Simulation summary

molybdenum diarsenide (MoAs₂) in C2/m
functional: r2SCAN meta-GGA
unit cell volume (Z = 4): 203.7 Å³
volume per atom: 16.98 Å³

B₄N₃P in Imm2
functional: GFN1-xTB (tight binding)
unit cell volume (Z = 2): 163.9 Å³

CaMg2Ga in Cmcm
functional: r2SCAN meta-GGA
unit cell volume (Z = 4): 386.4 Å³

Hf2TiS3Se3 in Cm
functional: r2SCAN+D3(BJ)
unit cell volume: 408.0 Å³
number of atoms in the cell: 18

Nb₂Cu in I4/mcm
functional: DFT (PBEsol)
unit cell volume (12 atoms): 187.9 Å³
volume per atom: 15.66 Å³

SiSn in Pm-3m
functional: r2SCAN meta-GGA
unit cell volume: 41.96 Å³
number of atoms in the cell: 2
volume per atom: 20.98 Å³

La₂MnCoPb₂ in P4̄m2
functional: r2SCAN meta-GGA
remark: doubtful
unit cell volume (Z = 1): 160.4 Å³
volume per atom: 26.73 Å³

Pt in Fm-3m
functional: DFT (PBE)
unit cell volume (4 atoms): 62.44 Å³

MgZn₃O₄ in P4̄m2
functional: r2SCAN meta-GGA
unit cell volume: 94.68 Å³
number of atoms in the cell: 8

Na₂GaI₃ in C2/c
functional: DFT (PBEsol)
unit cell volume (24 atoms): 794.8 Å³

GaAl₄P₅ in R3m
functional: GFN1-xTB (tight binding)
unit cell volume (hexagonal axes, 30 atoms): 649.0 Å³

Ag2ZnIn in I-4m2
functional: SOGGA11
unit cell volume: 153.7 Å³
number of formula units Z: 2

ScNiRh₂B in Pmma
functional: r2SCAN meta-GGA
unit cell volume: 129.8 Å³
number of atoms in the cell: 10

Hg₃Ga₃S₃Te₂Se in P31m
functional: rVV10
unit cell volume: 315.0 Å³
number of formula units Z: 1

Rb2GaAlH4 in Pmma
functional: r2SCAN meta-GGA
unit cell volume (16 atoms): 330.4 Å³

Sr6SnGeNF in F-43m
functional: SevenNet-0+D3(BJ) (machine-learned potential)
unit cell volume (40 atoms): 1093 Å³

TaAg₂In in P4mm
functional: SCAN
unit cell volume: 71.71 Å³
number of formula units Z: 1

Co2Ni3Al3 in Amm2
functional: EAM (force field)
remark: doubtful: it relaxed to a cell whose proportions differ from the given one's by over 8%
unit cell volume: 185.3 Å³
number of formula units Z: 2

Ag₂Ga₂S₃Te in C2
functional: DFT (PBEsol)
unit cell volume (16 atoms): 366.5 Å³
volume per atom: 22.90 Å³

Ba2TiSnO6 in Fm-3m
functional: r2SCAN meta-GGA
unit cell volume: 536.1 Å³
number of formula units Z: 4
volume per atom: 13.40 Å³

Hg₄SSe₂Te in R3m
functional: DFT-LDA
unit cell volume (hexagonal axes, 24 atoms): 662.3 Å³

Nb₈Cu in Fmmm
functional: GFN1-xTB (tight binding)
unit cell volume: 667.7 Å³
number of formula units Z: 4
volume per atom: 18.55 Å³

Hf₃Ti₅Ru₂ in P1
functional: PET-MAD-S 1.6 (machine-learned potential)
unit cell volume (10 atoms): 176.1 Å³

Sr2P3 in P21/c
functional: r2SCAN+rVV10
unit cell volume: 981.2 Å³
number of formula units Z: 8

RbSr₂TlI₆ in R3
functional: r2SCAN meta-GGA
unit cell volume (hexagonal axes, 30 atoms): 1480 Å³

Ga₅P₄Sb in R3m
functional: PET-MAD-S 1.6 (machine-learned potential)
unit cell volume (hexagonal axes): 653.6 Å³
number of atoms in the cell: 30

La₂CoCuGe₂ in P6̄m2
functional: r2SCAN meta-GGA
unit cell volume: 129.1 Å³
number of formula units Z: 1

ScRh₂Si₂ in I4/mmm
functional: PET-OMAD-S (machine-learned potential)
unit cell volume: 151.4 Å³
number of atoms in the cell: 10

SrCuCd₂F₈ in Cmmm
functional: DFT (PBEsol)
unit cell volume: 367.6 Å³
number of atoms in the cell: 24

TiBN₂ in P2₁
functional: r2SCAN meta-GGA
unit cell volume: 704.0 Å³
number of atoms in the cell: 80
volume per atom: 8.800 Å³

chalcopyrite cadmium germanium arsenide
functional: MS2
unit cell volume: 396.0 Å³
number of formula units Z: 4

LiCaAs in Pnma
functional: r2SCAN+rVV10
unit cell volume (12 atoms): 286.9 Å³